Calculated properties

r²SCAN predicts that a thin (100)-oriented layer of Pd2BaSb2 (about 7 Å thick, with Pt for the outermost Pd) has a work function of 3.8 eV.
r²SCAN gives orthorhombic CuYCaSe2S in Cmcm a principal component of the electric field gradient at the sulfur site of 4.52 ×10²¹ V/m², a S quadrupolar asymmetry parameter ηQ of 0.75, an abs(CQ) for S of 7.59 MHz and a maximum sulfur nuclear quadrupole resonance (NQR) frequency of 4.13 MHz.
r²SCAN predicts that monoclinic Pd2Fe2ZrHf2As4 in Pm has a resistivity × MFP, worst axis of 161 ×10⁻¹⁶ Ω m² and a degree of spin polarization of the current of -26 %.
r²SCAN predicts that orthorhombic RhLaGe2 in Cmcm has a 0 K compliance matrix element S11 of 8.29 1/TPa, a 0 K compliance matrix element S22 of 8.26 1/TPa, a 0 K compliance matrix element S33 of 8.93 1/TPa, a 0 K compliance matrix element S12 of -2.33 1/TPa, a 0 K compliance matrix element S13 of -1.90 1/TPa and a 0 K compliance matrix element S23 of -3.72 1/TPa.
r²SCAN predicts that orthorhombic Mo2NbZrGe2 in Pmn21 has a cell volume per atom of 17 Å³ per atom.
DD-r²SCANH with spin-orbit coupling predicts that orthorhombic ordered Hg0.5Zn0.5F2 in Cmc21 has a smallest vertical gap relative to the band gap Eg, both from DD-r2SCANH of 0.00 eV.
r²SCAN predicts that monoclinic AuLa2Si in P21/m has a principal component of the electric field gradient at the silicon site of -1.68 ×10²¹ V/m² and a Si quadrupolar asymmetry parameter ηQ of 0.76.
r²SCAN gives Sr2Al2SiO7 in P21 a mean onsite force constant of the strontium atoms of 121 N/m, a mean onsite force constant of the aluminum atoms of 460 N/m, a mean onsite force constant of the silicon atoms of 750 N/m and a mean onsite force constant of the oxygen atoms of 285 N/m.